CaYPd5Ge2 (space group P4/mmm) was studied in r2SCAN, where its density of electronic states g(E) within roughly 0.4 eV on either side of the Fermi level equals 0.460 states/eV per atom.
trigonal CsI6PuY (space group P312) was studied in r²SCAN+rVV10, where its absolute local spin moment on Pu including SOC equals 5.36 μ_B and its total spin mag. moment incl. SO coupling equals 5.86 μB per formula unit.
BaAgF4 (space group I4/mcm) was studied in r2SCAN, where its phonon free energy at 50 K equals 36 meV per atom, its phonon free energy at 100 K equals 32 meV per atom, its phonon free energy at 200 K equals 13 meV per atom, its phonon free energy at 298 K equals -16 meV per atom, its phonon free energy at 600 K equals -147 meV per atom and its phonon free energy at 1000 K equals -380 meV per atom.
Chevrel-phase Mo3S4 was studied in r2SCAN, where its B_0 equals 71 GPa.
Within MS1, trigonal AlBP2 (space group P3m1) (uniaxially strained by +0.5% along [1-100]) is found to have a mean atomic volume of 16 Å3/atom.
MnCoNiSi (space group F-43m) was studied in r2SCAN, where its magnetic moment at the Mn site equals 3.55 μ_B, its magnetic moment at the Co site equals 1.54 μ_B and its magnetic moment at the Ni site equals 0.76 μ_B.
Within r²SCAN+rVV10, tetragonal La2Sb2Y (space group P4/mbm) is found to have a magnetic moment at the La site of 0.11 μ_B and a magnetic moment at the Y site of 0.13 μ_B.
CaCrO3 (space group Pnma) was studied in r²SCAN+U, where its phonon free energy at 50 K equals 67 meV per atom, its phonon free energy at 100 K equals 67 meV per atom, its phonon free energy at 200 K equals 60 meV per atom, its phonon free energy at 298 K equals 45 meV per atom, its phonon free energy at 600 K equals -34 meV per atom and its phonon free energy at 1000 K equals -195 meV per atom.
Within r2SCAN, ZnSc2Se4 (space group Fd-3m) (temperature: 600, carriers: electrons, doping: 19) is found to have an n-type power factor anisotropy at 600 K (AMSET, best-axis peak over worst-axis value at the same doping) of 1.0, a peak n-type ZT at 600 K with an assumed lattice thermal conductivity of 0.18, an electron deformation potential of 1.3 eV and an ε_∞ (AMSET input) of 8.1.
Within r²SCAN+rVV10, Rh (100) grown on Cu3TaTe4 (100) (remark: this method failed a lab check: work of separation) is found to have a work of interfacial separation of 1.80 J/m2.
Within r2SCAN, tetragonal LaRu2Si2Sr (space group P4mm) is found to have a strontium 4d density of states at the Fermi energy per eV per strontium atom of 0.94, a lanthanum 5d density of states at the Fermi energy per eV per lanthanum atom of 0.87, a lanthanum 4f density of states at the Fermi energy per eV per lanthanum atom of 0.059, a ruthenium 4d density of states at the Fermi energy per eV per ruthenium atom of 0.40 and a silicon 3p density of states at the Fermi energy per eV per silicon atom of 0.25.
Within r2SCAN, orthorhombic CdMg2Sc6Zn3 (space group Cmmm) is found to have a lowest optical-branch frequency at the BZ center (negative for an imaginary mode) of 68.34 cm^-1.